Calculated properties

* GaAs with 10^17 zinc dopant atoms per cubic centimetre, synthesized at 550 °C with the anion share set to 0.3: HSE (33% exact exchange) with PBEsol spin-orbit shift acceptor level 0.0236 eV
* cubic GaN, doped with 10^16.2 cm⁻³ Mg and 10^19 cm⁻³ In, grown at 1400 °C with anion share 1 and 10^0 bar of hydrogen: VASP (PBEsol with hybrid band edges) (remark: hydrogen from H2 or its compound with the anion, whichever gives it the lower chemical potential) acceptor level 0.127 eV
* Si:Ga (N_Ga = 10^17.5 cm⁻³, T_growth = 720 °C): HSE (25% exact exchange in Si, 33% in Ge) acceptor level 0.0513 eV